Calculated properties

In$_{4}$RhBa (space group Pmma, No. 51); DFT (r2SCAN); width of the hyperbolic frequency range: 0.00 eV; average imaginary part of the interband relative permittivity (800–2500 nm): 32
AlCuDy (space group P-62m, No. 189); DFT (r2SCAN); width of the hyperbolic frequency range: 0.00 eV; average imaginary part of the interband relative permittivity (800–2500 nm): 32
In$_{4}$Pd$_{2}$MgY (space group Amm2, No. 38); DFT (r2SCAN); width of the hyperbolic frequency range: 0.00 eV; average imaginary part of the interband relative permittivity (800–2500 nm): 39
Ga$_{3}$CuNi$_{5}$ (space group P6$_{3}$/mcm, No. 193); DFT (r2SCAN); width of the hyperbolic frequency range: 0.00 eV; average imaginary part of the interband relative permittivity (800–2500 nm): 36
Sr2Pd3Ga5 (space group Ibam); DFT (r2SCAN); width of the hyperbolic frequency range: 0.00 eV; average imaginary part of the interband relative permittivity (800–2500 nm): 47
Ca5Zn4Al (space group P4/mmm); DFT (r2SCAN); width of the hyperbolic frequency range: 0.00 eV; average imaginary part of the interband relative permittivity (800–2500 nm): 12
In$_{2}$Pd$_{4}$Ca$_{3}$ (space group C2/m, No. 12); DFT (r2SCAN); width of the hyperbolic frequency range: 0.00 eV; average imaginary part of the interband relative permittivity (800–2500 nm): 26
Sc$_{8}$OSe$_{4}$S$_{3}$ (space group R-3m, No. 166); DFT (r2SCAN); width of the hyperbolic frequency range: 0.25 eV; average imaginary part of the interband relative permittivity (800–2500 nm): 26
Zn$_{11}$AuSc (space group C2/m, No. 12); DFT (r2SCAN); width of the hyperbolic frequency range: 0.00 eV; average imaginary part of the interband relative permittivity (800–2500 nm): 45
Nb$_{3}$TaHf (space group Cmcm, No. 63); DFT (r2SCAN); width of the hyperbolic frequency range: 0.00 eV; average imaginary part of the interband relative permittivity (800–2500 nm): 38
ScPdAl2 (space group Cmcm); DFT (r2SCAN); width of the hyperbolic frequency range: 0.00 eV; average imaginary part of the interband relative permittivity (800–2500 nm): 31
CaGaSn2 (space group P4/mmm); DFT (r2SCAN); width of the hyperbolic frequency range: 0.00 eV; average imaginary part of the interband relative permittivity (800–2500 nm): 48